With DFT (r2SCAN), we obtain for Al2MgSc (Cmcm, No. 63) an energy above the ground-state hull of 77 meV/atom, a cohesive energy of 3.55 eV atom⁻¹, a N(EF) of 0.32 per eV per atom, a bare Sommerfeld coefficient of 3.00 mJ/(mol K²) and a ρ of 2.75 g/cm³.